Simulation summary

Calculations on Mn3ZnC [#221] with r2SCAN yield an electric field gradient Vzz at Mn of -9.00 ×10²¹ V/m², a manganese electric field gradient (EFG) asymmetry parameter of 0.00, a Mn quadrupolar coupling constant CQ (absolute value) of 71.8 MHz, a highest ν_NQR(Mn) of 21.5 MHz, an electric field gradient Vzz at Zn of 0.00 ×10²¹ V/m² and an electric field gradient Vzz at C of 0.00 ×10²¹ V/m². With r2SCAN, we obtain for Na2Hf(PO4)2 [P-3] an electric field gradient Vzz at Na of -1.84 ×10²¹ V/m², a sodium electric field gradient (EFG) asymmetry parameter of 0.00, a Na quadrupolar coupling constant CQ (absolute value) of 4.62 MHz, a highest ν_NQR(Na) of 2.31 MHz, an electric field gradient Vzz at Hf of -5.28 ×10²¹ V/m² and a hafnium electric field gradient (EFG) asymmetry parameter of 0.00. With r2SCAN, we obtain for SrZn6Ga2 [#123] an electric field gradient Vzz at Sr of 1.77 ×10²¹ V/m², a strontium electric field gradient (EFG) asymmetry parameter of 0.00, a Sr quadrupolar coupling constant CQ (absolute value) of 13.1 MHz, a highest ν_NQR(Sr) of 2.18 MHz, an electric field gradient Vzz at Ga of 4.38 ×10²¹ V/m² and a gallium electric field gradient (EFG) asymmetry parameter of 0.00. Calculations on TlWH2Cl8 [#2] with r²SCAN+U+rVV10 yield an electric field gradient Vzz at Tl of 1.37 ×10²¹ V/m², a thallium electric field gradient (EFG) asymmetry parameter of 0.85, an electric field gradient Vzz at W of 20.0 ×10²¹ V/m², a tungsten electric field gradient (EFG) asymmetry parameter of 0.32, an electric field gradient Vzz at H of 2.06 ×10²¹ V/m² and a hydrogen electric field gradient (EFG) asymmetry parameter of 0.02. With r2SCAN, we obtain for Mg3Rh2Si [#227] an electric field gradient Vzz at Si of -2.50 ×10²¹ V/m² and a silicon electric field gradient (EFG) asymmetry parameter of 0.00. With r2SCAN, we obtain for Sc2AsTe [#194] an electric field gradient Vzz at Sc of -0.31 ×10²¹ V/m², a scandium electric field gradient (EFG) asymmetry parameter of 0.00, a Sc quadrupolar coupling constant CQ (absolute value) of 1.66 MHz, a highest ν_NQR(Sc) of 0.356 MHz, an electric field gradient Vzz at As of 1.49 ×10²¹ V/m² and an arsenic electric field gradient (EFG) asymmetry parameter of 0.00. Calculations on Ti2RuIn [#123] with r2SCAN yield an electric field gradient Vzz at Ti of 0.90 ×10²¹ V/m², a titanium electric field gradient (EFG) asymmetry parameter of 0.00, a Ti quadrupolar coupling constant CQ (absolute value) of 5.38 MHz, a highest ν_NQR(Ti) of 1.15 MHz, an electric field gradient Vzz at Ru of 6.55 ×10²¹ V/m² and a ruthenium electric field gradient (EFG) asymmetry parameter of 0.00. Calculations on BaCa2LaCo [#123] with r2SCAN yield an electric field gradient Vzz at Ba of 0.14 ×10²¹ V/m², a barium electric field gradient (EFG) asymmetry parameter of 0.00, a Ba quadrupolar coupling constant CQ (absolute value) of 0.785 MHz, a highest ν_NQR(Ba) of 0.392 MHz, an electric field gradient Vzz at Ca of -5.00 ×10²¹ V/m² and a calcium electric field gradient (EFG) asymmetry parameter of 0.14. Calculations on La2RhCuZn4 [Amm2] with r2SCAN yield an electric field gradient Vzz at Rh of 17.4 ×10²¹ V/m², a rhodium electric field gradient (EFG) asymmetry parameter of 0.35, an electric field gradient Vzz at Cu of 7.80 ×10²¹ V/m², a copper electric field gradient (EFG) asymmetry parameter of 0.12, a Cu quadrupolar coupling constant CQ (absolute value) of 41.5 MHz and a highest ν_NQR(Cu) of 20.8 MHz. With r2SCAN, we obtain for Rb2CaBe2S4 [C2/m] an electric field gradient Vzz at Rb of -3.99 ×10²¹ V/m², a rubidium electric field gradient (EFG) asymmetry parameter of 0.07, a Rb quadrupolar coupling constant CQ (absolute value) of 12.9 MHz, a highest ν_NQR(Rb) of 6.44 MHz, an electric field gradient Vzz at Ca of 4.13 ×10²¹ V/m² and a calcium electric field gradient (EFG) asymmetry parameter of 0.21. Calculations on Y2In3 [#43] with r2SCAN yield an electric field gradient Vzz at Y of -0.88 ×10²¹ V/m² and an yttrium electric field gradient (EFG) asymmetry parameter of 0.45. Calculations on NiRhAs [P4/nmm] with r2SCAN yield an electric field gradient Vzz at As of -4.38 ×10²¹ V/m², an arsenic electric field gradient (EFG) asymmetry parameter of 0.00, an As quadrupolar coupling constant CQ (absolute value) of 32.9 MHz and a highest ν_NQR(As) of 16.5 MHz. With r2SCAN, we obtain for RbPdU2S4 [Cmcm] an electric field gradient Vzz at Rb of -2.15 ×10²¹ V/m², a rubidium electric field gradient (EFG) asymmetry parameter of 0.50, a Rb quadrupolar coupling constant CQ (absolute value) of 6.95 MHz and a highest ν_NQR(Rb) of 3.61 MHz. With r2SCAN, we obtain for TaCrIr2 [#139] an electric field gradient Vzz at Cr of -1.57 ×10²¹ V/m² and a chromium electric field gradient (EFG) asymmetry parameter of 0.54. With r2SCAN, we obtain for Li6IrO6 [#148] an electric field gradient Vzz at Li of -0.114 ×10²¹ V/m², a Li quadrupolar coupling constant CQ (absolute value) of 0.111 MHz, a highest ν_NQR(Li) of 0.059 MHz, an electric field gradient Vzz at O of 7.89 ×10²¹ V/m² and an oxygen electric field gradient (EFG) asymmetry parameter of 0.23. With r2SCAN, we obtain for Co2GaGe [#123] an electric field gradient Vzz at Co of -1.30 ×10²¹ V/m², a cobalt electric field gradient (EFG) asymmetry parameter of 0.44, a Co quadrupolar coupling constant CQ (absolute value) of 13.2 MHz, a highest ν_NQR(Co) of 2.78 MHz, an electric field gradient Vzz at Ga of -1.98 ×10²¹ V/m² and a gallium electric field gradient (EFG) asymmetry parameter of 0.00. Calculations on CsCr5S8 [#12] with r2SCAN yield an electric field gradient Vzz at Cs of 9.33 ×10²¹ V/m², a cesium electric field gradient (EFG) asymmetry parameter of 0.59, a Cs quadrupolar coupling constant CQ (absolute value) of 0.774 MHz and a highest ν_NQR(Cs) of 0.160 MHz. Calculations on C2H12ClNNa2O8P2 [P21/m] with r²SCAN+rVV10 yield an electric field gradient Vzz at Cl of 1.16 ×10²¹ V/m², a chlorine electric field gradient (EFG) asymmetry parameter of 0.04, a Cl quadrupolar coupling constant CQ (absolute value) of 2.29 MHz and a highest ν_NQR(Cl) of 1.14 MHz. With r²SCAN+rVV10, we obtain for Rb4Ce3ThS8 [R-3m] an electric field gradient Vzz at Th of 11.8 ×10²¹ V/m², a thorium electric field gradient (EFG) asymmetry parameter of 0.01, a Th quadrupolar coupling constant CQ (absolute value) of 891 MHz and a highest ν_NQR(Th) of 267 MHz. Calculations on La3SI7 [#156] with r²SCAN+rVV10 yield an electric field gradient Vzz at La of -4.61 ×10²¹ V/m², a lanthanum electric field gradient (EFG) asymmetry parameter of 0.89, a La quadrupolar coupling constant CQ (absolute value) of 23.0 MHz, a highest ν_NQR(La) of 4.51 MHz, an electric field gradient Vzz at S of 0.68 ×10²¹ V/m² and a sulfur electric field gradient (EFG) asymmetry parameter of 0.00. Calculations on Ag4Au8Ga [#25] with r2SCAN yield an electric field gradient Vzz at Ga of -10.7 ×10²¹ V/m², a gallium electric field gradient (EFG) asymmetry parameter of 0.00, a Ga quadrupolar coupling constant CQ (absolute value) of 44.4 MHz and a highest ν_NQR(Ga) of 22.2 MHz. With r²SCAN+U, we obtain for Na3CrO4 [P21] an electric field gradient Vzz at Cr of 9.09 ×10²¹ V/m², a chromium electric field gradient (EFG) asymmetry parameter of 0.58, a Cr quadrupolar coupling constant CQ (absolute value) of 33.0 MHz and a highest ν_NQR(Cr) of 17.4 MHz. With r2SCAN, we obtain for Y3CuSn3 [#12] an electric field gradient Vzz at Cu of 1.16 ×10²¹ V/m², a copper electric field gradient (EFG) asymmetry parameter of 0.19, a Cu quadrupolar coupling constant CQ (absolute value) of 6.19 MHz and a highest ν_NQR(Cu) of 3.11 MHz. Calculations on Rb4K3LiBr8 [R-3m] with r²SCAN+rVV10 yield an electric field gradient Vzz at K of 0.78 ×10²¹ V/m², a potassium electric field gradient (EFG) asymmetry parameter of 0.67, a K quadrupolar coupling constant CQ (absolute value) of 1.13 MHz, a highest ν_NQR(K) of 0.606 MHz, an electric field gradient Vzz at Li of 0.01 ×10²¹ V/m² and a lithium electric field gradient (EFG) asymmetry parameter of 0.02. With r2SCAN, we obtain for Hf2IrGa2 [#128] an electric field gradient Vzz at Hf of -17.9 ×10²¹ V/m², a hafnium electric field gradient (EFG) asymmetry parameter of 0.32, a Hf quadrupolar coupling constant CQ (absolute value) of 1455 MHz, a highest ν_NQR(Hf) of 308 MHz, an electric field gradient Vzz at Ga of 1.79 ×10²¹ V/m² and a gallium electric field gradient (EFG) asymmetry parameter of 0.62. With r2SCAN, we obtain for AgAsF6 [#163] an electric field gradient Vzz at F of 19.8 ×10²¹ V/m² and a fluorine electric field gradient (EFG) asymmetry parameter of 0.10. With r2SCAN, we obtain for BaZrF6 [R-3] an electric field gradient Vzz at Ba of 8.29 ×10²¹ V/m², a barium electric field gradient (EFG) asymmetry parameter of 0.00, a Ba quadrupolar coupling constant CQ (absolute value) of 47.3 MHz, a highest ν_NQR(Ba) of 23.7 MHz, an electric field gradient Vzz at Zr of -7.38 ×10²¹ V/m² and a zirconium electric field gradient (EFG) asymmetry parameter of 0.00. Calculations on NiPS3 [#12] with r²SCAN+rVV10 yield an electric field gradient Vzz at Ni of 0.43 ×10²¹ V/m², a nickel electric field gradient (EFG) asymmetry parameter of 1, a Ni quadrupolar coupling constant CQ (absolute value) of 1.70 MHz, a highest ν_NQR(Ni) of 0.980 MHz, an electric field gradient Vzz at P of -1.33 ×10²¹ V/m² and a phosphorus electric field gradient (EFG) asymmetry parameter of 0.12. With r2SCAN, we obtain for Zn2Ga [#227] an electric field gradient Vzz at Zn of -3.53 ×10²¹ V/m², a zinc electric field gradient (EFG) asymmetry parameter of 0.00, a Zn quadrupolar coupling constant CQ (absolute value) of 10.4 MHz, a highest ν_NQR(Zn) of 3.13 MHz and an electric field gradient Vzz at Ga of 0.00 ×10²¹ V/m². Calculations on Ba2YCr3O8 [#123] with r²SCAN+U yield an electric field gradient Vzz at Ba of 7.39 ×10²¹ V/m², a barium electric field gradient (EFG) asymmetry parameter of 0.00, a Ba quadrupolar coupling constant CQ (absolute value) of 42.2 MHz, a highest ν_NQR(Ba) of 21.1 MHz, an electric field gradient Vzz at Y of -0.73 ×10²¹ V/m² and an yttrium electric field gradient (EFG) asymmetry parameter of 0.00. Calculations on SnNTe [P21/c] with r²SCAN+rVV10 yield an electric field gradient Vzz at Te of -1.46 ×10²¹ V/m² and a tellurium electric field gradient (EFG) asymmetry parameter of 0.54. Calculations on RbCoOsP2 [#119] with r2SCAN yield an electric field gradient Vzz at Rb of -4.50 ×10²¹ V/m², a rubidium electric field gradient (EFG) asymmetry parameter of 0.00, a Rb quadrupolar coupling constant CQ (absolute value) of 14.5 MHz, a highest ν_NQR(Rb) of 7.26 MHz and a cobalt electric field gradient (EFG) asymmetry parameter of 0.00.